Compound, Symmetry, Theory, Remark, Result
Au1 Co2 La1, R3m, SevenNet-0 (machine-learned potential), -, elastic constant C44 14.43 GPa; Poisson's ratio (Hill average) 0.411; longitudinal speed of sound in a polycrystal 3.429 km/s; transverse speed of sound in a polycrystal 1.330 km/s; elastic Debye temperature 166.9 K
Li2 Mg1 Pb1 S4, I-42m, MACE-MPA-0 (machine-learned potential), -, elastic constant C44 21.72 GPa; Poisson's ratio (Hill average) 0.313; longitudinal speed of sound in a polycrystal 4.169 km/s; transverse speed of sound in a polycrystal 2.177 km/s; elastic Debye temperature 253.8 K
Eu1 H1 Li1 Te1, P4/nmm, r2SCAN, -, elastic constant C44 34.11 GPa; highest zone-centre vibration of the computed cell 872.8 cm⁻¹; largest spin moment on one atom 6.795 μB; Poisson's ratio (Hill average) 0.210; longitudinal speed of sound in a polycrystal 3.500 km/s; transverse speed of sound in a polycrystal 2.120 km/s
RuAl3Co2, P3m1, PET-OMat-S (machine-learned potential), -, elastic constant C44 64.95 GPa; Poisson's ratio (Hill average) 0.299; longitudinal speed of sound in a polycrystal 5.865 km/s; transverse speed of sound in a polycrystal 3.143 km/s; elastic Debye temperature 435.9 K
ZnZrO3, R3c, rigid-ion Morse (force field), -, elastic constant C44 111.5 GPa; Poisson's ratio (Hill average) 0.268; longitudinal speed of sound in a polycrystal 7.280 km/s; transverse speed of sound in a polycrystal 4.097 km/s; elastic Debye temperature 600.6 K
HgIrLi2, I4/mmm, PET-OMat-S (machine-learned potential), -, elastic constant C44 42.90 GPa; Poisson's ratio (Hill average) 0.316
Al1 Bi1 Ga1 P1, P-4m2, PBEsol, -, elastic constant C44 35.80 GPa; Poisson's ratio (Hill average) 0.283; longitudinal speed of sound in a polycrystal 4.210 km/s; transverse speed of sound in a polycrystal 2.317 km/s; elastic Debye temperature 261.4 K
LiAgSc2Te4, I-4, PET-OMAD-S (machine-learned potential), -, elastic constant C44 8.99 GPa; Poisson's ratio (Hill average) 0.402; longitudinal speed of sound in a polycrystal 3.080 km/s; transverse speed of sound in a polycrystal 1.247 km/s; elastic Debye temperature 131.5 K
Cd1 Pb1 Se8 Zn6, P-42m, PET-OMat-S (machine-learned potential), doubtful: the cell is unstable against strain in DFT, elastic constant C44 2.53 GPa; Poisson's ratio (Hill average) 0.426
Ba2 Bi1 O6 Sc1, R-3, r2SCAN, doubtful: the cell is unstable against strain in DFT, elastic constant C44 89.63 GPa; Poisson's ratio (Hill average) 0.235; longitudinal speed of sound in a polycrystal 6.026 km/s; transverse speed of sound in a polycrystal 3.546 km/s; elastic Debye temperature 477.3 K
YZrCu2Sn2, P-6m2, PET-MAD-S 1.6 (machine-learned potential), -, elastic constant C44 59.59 GPa; Poisson's ratio (Hill average) 0.285; longitudinal speed of sound in a polycrystal 4.411 km/s; transverse speed of sound in a polycrystal 2.419 km/s; elastic Debye temperature 293.8 K
Ba1 Li1 Sb1, P-6m2, PET-MAD-S 1.6 (machine-learned potential), -, elastic constant C44 16.29 GPa; Poisson's ratio (Hill average) 0.211; longitudinal speed of sound in a polycrystal 3.583 km/s; transverse speed of sound in a polycrystal 2.169 km/s; elastic Debye temperature 224.4 K